Simulation summary

With DFT (r2SCAN), we obtain for Fr3Be2F8 (space group R-3m) a molecular-field ordering temperature of 80 K and a Curie–Weiss temperature of 80 K.

With r2SCAN+U, we obtain for SrFeF5 (space group P21/c) a molecular-field ordering temperature of 141 K and a Curie–Weiss temperature of -144 K.

Calculations on Sr3GaTi2O9 (space group P-3m1) with DFT (r2SCAN) yield a molecular-field ordering temperature of 76 K, a Curie–Weiss temperature of 76 K and a magnon energy bandwidth of 646 meV.

Calculations on scottyite (BaCu2Si2O7) with r2SCAN+U yield a molecular-field ordering temperature of 80 K, a Curie–Weiss temperature of -83 K, a magnon energy bandwidth of 42 meV, a spin-wave velocity vsw (maximum) of 18 km s⁻¹ and a min. magnon speed of 1.2 km s⁻¹.

With DFT (r2SCAN), we obtain for TaV2MoO6 (space group R3) a molecular-field ordering temperature of 1180 K and a Curie–Weiss temperature of -1000 K.